Simulation summary

| compound | symmetry | case | functional | remark | result |
|---|---|---|---|---|---|
| Sr2SiSe5 | Cm | - | PBEsol | - | E_form -1.1 eV atom⁻¹ |
| CsCr2OsO6 | P6_322 | - | r2SCAN with spin-orbit coupling in second variation | - | orbital magnetic moment of the most magnetic atom (r2SCAN) -0.025 Bohr magnetons |
| In2NpCl4F2 | C2/m | - | r2SCAN+rVV10 | - | m_e*[010] 13 m_0; electron effective mass m_e* at 11° from a 25 m_0 |
| Sr4Pd3Ga | Pmm2 | - | r2SCAN | - | product of resistivity and electron mean free path along the least favourable axis 58.0 ×10⁻¹⁶ Ω m² |
| BaGe6N8 | Imm2 | electrons | HSE06 + SOC | - | thermopower at 300 K for a doping level of 1e+18 cm⁻³ -527 uV/K; thermopower at 300 K for a doping level of 1e+19 cm⁻³ -331 uV/K; thermopower at 300 K for a doping level of 1e+20 cm⁻³ -153 uV/K; thermopower at 300 K for a doping level of 1e+21 cm⁻³ -51 uV/K |
| a-Zr15.6Ta8.1Si5.2Y3.6O67.4 | - | - | r2SCAN+rVV10 | a learned potential made the glass; this method failed its lab check; its conductivities tend to be low | Allen-Feldman thermal conductivity at 300 K 0.823 W/m·K; 300 K thermal diffusivity 0.354 mm²/s |
| C8H10Cl2O4Pb2 | P2_1/c | - | r2SCAN+rVV10 | - | calculated energy band gap 4.1 eV |
| Mo4GaGeC2 | P-6m2 | -4.5% uniaxial strain along [0001] | PBEsol | - | V/N 13 Å3/atom |
| NaUO3 | Pm-3m | - | PBEsol | doubtful: the gap is so narrow that the bands may be inverted | CBM effective mass 2.44 m_0 |
| Ca2CuAuP2 | P-6m2 | - | r2SCAN | - | perceptual lightness L* 74; CIE 1976 a* coordinate 0.00; b* coordinate in CIELAB colour space 3; CIELAB chroma 3 |
| FeZrTe | F-43m | - | r2SCAN+rVV10 | - | theoretical density 8.28 g/cm3; energy above the lowest-energy combination of other phases 254 meV/atom; cohesion energy 4.91 eV atom⁻¹ |
| Hf2PtZn | Amm2 | - | r2SCAN | - | N(E_F) including spin-orbit coupling 0.70 per eV per atom; cohesive energy per atom with spin-orbit coupling (SOC) 5.35 eV atom⁻¹ |
| La2PtSi3 | P6/mmm | - | r2SCAN | - | mean Bader charge on lanthanum atoms 1.55 e; mean Bader charge on platinum atoms -1.76 e; mean Bader charge on silicon atoms -0.45 e |
| KAgSeO4 | P31c | - | r2SCAN | - | E_above_hull 32 meV/atom; cohesion energy 3.53 eV atom⁻¹; theoretical density 3.87 g/cm3 |
| Mg4Cu3Au | P4/mmm | - | r2SCAN | - | imaginary dielectric function ε_2 (interband only) at 3 eV 4.2; imaginary dielectric function ε_2 (interband only) at 5 eV 3.4 |
| MgGeAs2 | I-42d | - | PBEsol | - | C44 36.26 GPa; Poisson's ratio (Voigt–Reuss–Hill average) 0.310; v_L (polycrystal) 4.661 km s⁻¹; speed of sound (shear waves, polycrystal) 2.445 km s⁻¹; Debye temperature Θ_D from the average sound velocity 279.7 K |
| Hg2GeO4 | Fddd | Ge interstitial (Ge_i) | r2SCAN+rVV10 with HSE06 band edges | further charges may be stable | transition level ε(4+/2+) measured from the VBM 1.18 eV; transition level ε(4+/2+) measured down from the CBM 1.11 eV; transition level ε(2+/1+) measured from the VBM 2.11 eV; transition level ε(2+/1+) measured down from the CBM 0.18 eV; transition level ε(1+/0) measured down from the CBM 0.04 eV |
| CoNi3Be4 | Im-3m | double counting: fixed, bands: r2scan, kelvin: 600 | r2SCAN+DMFT at 600 K with a fixed double counting, paramagnetic | - | PM-state E_gap (DMFT) 0.0 eV; DMFT quasiparticle mass enhancement m*/m_b 1.19; γ_DMFT per f.u. 3.1 mJ/(mol K²); largest persistent on-site moment along one axis in the paramagnetic DMFT solution 0.00 Bohr magnetons; max. local √⟨m_z²⟩ (DMFT) 1.23 Bohr magnetons |
| Co3FeO4 | Pm-3m | - | r2SCAN | - | V/N 10 Å3/atom |
| Mn4Co3 | R-3 | (11-20) surface, ending in half a plane of Mn over MnCo | r2SCAN | - | electron work function 3.9 eV |
| ZrRh2 | Pnma | - | r2SCAN | - | Drude plasma energy ħΩ_p 2.42 eV; root mean square (RMS) electron velocity on the Fermi surface 2.54 ×10⁵ m/s; ρλ 24.1 ×10⁻¹⁶ Ω m²; lowest plasma frequency ω_p 2.11 eV; ω_p,max 2.76 eV; product of resistivity and electron mean free path along the most favourable axis 19.8 ×10⁻¹⁶ Ω m² |
| Sc4ZrN5 | Cmmm | - | r2SCAN | - | theoretical density 4.93 g/cm3; energy above the lowest-energy combination of other phases 0 meV/atom; cohesion energy 6.75 eV atom⁻¹; density of states at the Fermi energy 0.13 per eV per atom |
| VCoAs | Pnma | - | r2SCAN | - | elastic modulus c11 274 GPa; elastic modulus c12 109 GPa; elastic modulus c13 96.3 GPa; elastic modulus c22 292 GPa; elastic modulus c23 110 GPa; elastic modulus c33 353 GPa |
| SrRhZn | P4/nmm | - | r2SCAN | - | 400–700 nm absorption cross section per volume of a sphere in water in the small-particle limit 21 μm²/μm³; 700–1350 nm absorption cross section per volume of a sphere in water in the small-particle limit 9.5 μm²/μm³ |